Computed values

Crystal & Symmetry & Method & Result \\
\hline
CsRb$_{2}$Au$_{3}$SbAs & Cm & AM05 & volume 32.7 A^3/atom \\
Zr2PtZn & P4/mmm & DFT (r2SCAN) & hyperbolic window width 0.00 eV; mean imaginary dielectric constant ε₂ due to interband transitions at wavelengths of 800 to 2500 nm 35 \\